At the DFT (PBEsol) level, orthorhombic trinickel boride [Pnma, No. 62] shows a unit-cell volume (Z = 4) of 145.4 Å³.